r2SCAN gives PdAlCr₄S₈ in No. 119 (at a temperature of 300 K) a cubic-to-harmonic force ratio in percent at classical thermal displacements of 17, a percent of heat-carrying phonon scattering due to four-phonon processes of 4 and a percent of lattice heat conduction due to interband phonon tunneling of 2.
r2SCAN gives ordered TaSi₀.₅Ge₀.₅ in No. 65 a cell volume per atom of 16.1 Å3/atom.